Simulation summary

V3Se5 [P21/m] by r2SCAN+rVV10 -> unit cell volume 655.7 Å³, number of formula units Z 4
HfTiInN [P-3m1] by r2SCAN -> volume of the conventional unit cell 124.6 Å³, number of atoms in the cell 8